Simulation summary

Task: estimate the r2SCAN meta-GGA result for Hf3Ru4Ga in R-3m.
Answer: electrons per atom (filled shells, Hf 5d) 2.8, band centre from the Fermi level (filled shells, Hf 5d) -2.64 eV, electrons per atom (filled shells, Ru 4d) 7.4, band centre from the Fermi level (filled shells, Ru 4d) -2.24 eV, electrons per atom (filled shells, Ga 4s) 1.1 and band centre from the Fermi level (filled shells, Ga 4s) -7.04 eV

Q: What does r2SCAN+U give for Y2Cu2O5 in C2/m?
A: The electrons per atom (filled shells, Y 4d) is 1.2, the band centre from the valence band top (filled shells, Y 4d) is -3.23 eV, the electrons per atom (filled shells, Cu 3d) is 9.2, the band centre from the valence band top (filled shells, Cu 3d) is -3.83 eV, the electrons per atom (filled shells, O 2p) is 5.0 and the band centre from the valence band top (filled shells, O 2p) is -2.69 eV.

Task: estimate the r2SCAN meta-GGA result for Ba2AgAu3Sn4 in P-4m2.
Answer: electrons per atom (filled shells, Sn 5s) 1.7, band centre from the Fermi level (filled shells, Sn 5s) -7.21 eV, electrons per atom (filled shells, Sn 5p) 3.2 and band centre from the Fermi level (filled shells, Sn 5p) -2.66 eV

Q: What does r2SCAN meta-GGA give for TiNbCo in Cmcm?
A: The electrons per atom (filled shells, Ti 3d) is 2.8, the band centre from the Fermi level (filled shells, Ti 3d) is -1.87 eV, the electrons per atom (filled shells, Nb 4d) is 4.4, the band centre from the Fermi level (filled shells, Nb 4d) is -2.32 eV, the electrons per atom (filled shells, Co 3d) is 7.7 and the band centre from the Fermi level (filled shells, Co 3d) is -2.71 eV.

Task: estimate the r2SCAN+rVV10 result for Rb3ScCr2Se6 in C2/m.
Answer: electrons per atom (filled shells, Rb 4p) 6.0, band centre from the valence band top (filled shells, Rb 4p) -11.41 eV, electrons per atom (filled shells, Sc 3d) 1.6, electrons per atom (filled shells, Cr 3d) 4.7, band centre from the valence band top (filled shells, Cr 3d) -1.94 eV and electrons per atom (filled shells, Se 4p) 4.9

Q: What does r2SCAN meta-GGA give for Y6Ru2Ga in Immm?
A: The electrons per atom (filled shells, Ga 4p) is 2.6 and the band centre from the Fermi level (filled shells, Ga 4p) is -1.68 eV.

Q: What does r2SCAN+rVV10 give for Bi2Te in I4_1/amd?
A: The electrons per atom (filled shells, Te 5p) is 4.4 and the band centre from the Fermi level (filled shells, Te 5p) is -2.45 eV.

Q: What does r2SCAN+rVV10 give for C10H14N2O6 in C2?
A: The electrons per atom (filled shells, C 2p) is 2.5, the band centre from the valence band top (filled shells, C 2p) is -5.58 eV, the electrons per atom (filled shells, H 1s) is 0.6, the band centre from the valence band top (filled shells, H 1s) is -5.66 eV, the electrons per atom (filled shells, O 2p) is 4.7 and the band centre from the valence band top (filled shells, O 2p) is -3.61 eV.

Task: estimate the r2SCAN+rVV10 result for Rb2CeSb2O6 in C2/m.
Answer: electrons per atom (filled shells, Rb 4p) 6.0, band centre from the valence band top (filled shells, Rb 4p) -9.24 eV, electrons per atom (filled shells, Ce 5d) 1.5, band centre from the valence band top (filled shells, Ce 5d) -2.65 eV, electrons per atom (filled shells, Ce 4f) 0.9 and band centre from the valence band top (filled shells, Ce 4f) -1.46 eV

Q: What does r2SCAN meta-GGA give for chalcopyrite MgSnP2?
A: The electrons per atom (filled shells, Sn 5s) is 1.2, the band centre from the valence band top (filled shells, Sn 5s) is -7.95 eV, the electrons per atom (filled shells, Sn 5p) is 2.2, the electrons per atom (filled shells, P 3p) is 4.2 and the band centre from the valence band top (filled shells, P 3p) is -2.01 eV.

Q: What does r2SCAN meta-GGA give for MgVRuIr in F-43m?
A: The electrons per atom (filled shells, V 3d) is 3.8, the band centre from the Fermi level (filled shells, V 3d) is -2.85 eV, the electrons per atom (filled shells, Ru 4d) is 7.6, the band centre from the Fermi level (filled shells, Ru 4d) is -2.72 eV, the electrons per atom (filled shells, Ir 5d) is 8.1 and the band centre from the Fermi level (filled shells, Ir 5d) is -3.54 eV.

Task: estimate the r2SCAN+rVV10 result for C5H6O4S3 in C2/c.
Answer: electrons per atom (filled shells, S 3p) 3.9 and band centre from the valence band top (filled shells, S 3p) -2.67 eV